{"formula": "BaSrMnSe₃", "sg": "Pnma", "xc": "DFT-HSE06", "computed direct band gap [eV]": 2.55}